Simulation summary

Y2S3 in C2/m
functional: r²SCAN+rVV10
11 component of the elastic stiffness tensor in Voigt notation: 108 GPa
12 component of the elastic stiffness tensor in Voigt notation: 26.7 GPa
13 component of the elastic stiffness tensor in Voigt notation: 31.3 GPa
22 component of the elastic stiffness tensor in Voigt notation: 113 GPa
23 component of the elastic stiffness tensor in Voigt notation: 32.6 GPa
33 component of the elastic stiffness tensor in Voigt notation: 83.3 GPa

crystalline Ta3MoC4 deposited on a-ZrO2, with 7 O/nm² at the interface
functional: DFT-r2SCAN
remark: a learned potential made the glass
work function of the separated electrode: 5.550 eV